* Ca2LaAu2 in P2_1/m: r2SCAN Im ε_inter at ħω = 0.5 eV 61, Im ε_inter at ħω = 0.75 eV 35, Im ε_inter at ħω = 1 eV 30, Im ε_inter at ħω = 1.25 eV 28, Im ε_inter at ħω = 1.5 eV 22, Im ε_inter at ħω = 2 eV 11
* Tl2VCl5F in I4mm: r²SCAN+U+rVV10 shortest V–F bond length 1.77 Å, shortest V–Cl bond length 2.26 Å, shortest Tl–Cl bond length 3.33 Å